MACE-MPA-0 (machine-learned potential) predicts that Cu$_2$CaGeS$_2$Se$_2$ in C2 has a cell volume (16 atoms) of 359.1 Å³ and a volume per atom of 22.45 Å³.
r2SCAN meta-GGA predicts that K2S2O7 in P1 has a cell volume of 178.5 Å³ and a number of formula units Z of 1.
GGA-PBE gives Co₂PrGe₂ in I4/mmm, tetragonal a cell volume (10 atoms) of 169.4 Å³.
r2SCAN meta-GGA predicts that BeAl$_2$GeN$_4$ in I-4 has a cell volume (16 atoms) of 157.8 Å³ and a volume per atom of 9.860 Å³.
DFT-LDA predicts that GaAl4As3N2 in R3m has a cell volume (hexagonal axes) of 514.9 Å³ and a number of formula units Z of 3.
GGA-PBEsol gives PbAl2O4 in Ama2 a cell volume (Z = 4) of 397.2 Å³.
PET-OMAD-S (machine-learned potential) gives Ba$_5$Sb$_3$P in Cmc2$_1$ a cell volume (Z = 4) of 1359 Å³.
GFN1-xTB (tight binding) gives AlB$_3$As$_4$ in R3m a cell volume (hexagonal axes, Z = 3) of 360.6 Å³.
MACE-MPA-0 (machine-learned potential) predicts that γ-CuTi-type ZrAg (remark: doubtful: it relaxed to a cell whose proportions differ from the given one's by over 8%) has a cell volume of 80.40 Å³, a number of formula units Z of 2 and a volume per atom of 20.10 Å³.
HSE06 hybrid DFT predicts that NaAg$_2$Mg$_2$Ga$_3$S$_8$ in P-4 has a cell volume of 357.3 Å³ and a number of atoms in the cell of 16.
MS1 gives YScO2H2 in P-4m2 a cell volume of 133.6 Å³, a number of atoms in the cell of 12 and a volume per atom of 11.13 Å³.
GGA-PBEsol predicts that Sn$_6$Si$_3$C in I-4m2 has a cell volume of 515.3 Å³ and a number of formula units Z of 2.